{"formula": "As1 Cr1 O6 V1", "sg": "No. 102", "case": "(100) face, terminated by 3 O over CrVAs", "xc": "r2SCAN+U", "E_surf [J m⁻²]": 1.2}
{"formula": "Rb2GeO2S", "sg": "P-1", "xc": "r2SCAN", "E above hull [meV per atom]": 14, "E_coh [eV atom⁻¹]": 3.98, "theoretical density [g/cm3]": 3.62}
{"formula": "As1 Sb1 Sr1", "sg": "No. 35", "xc": "r2SCAN+rVV10", "4d-projected local density of states at the Fermi level per eV per strontium atom": 0.16, "5s-projected local density of states at the Fermi level per eV per antimony atom": 0.030, "5p-projected local density of states at the Fermi level per eV per antimony atom": 0.33, "4s-projected local density of states at the Fermi level per eV per arsenic atom": 0.021, "4p-projected local density of states at the Fermi level per eV per arsenic atom": 0.22}
{"formula": "PbMnO(BO3)", "sg": "Pnma", "xc": "HSE06", "theoretical smallest valence-to-conduction band separation at the same k-point [eV]": 2.53, "theoretical band gap including spin-orbit coupling [eV]": 2.25}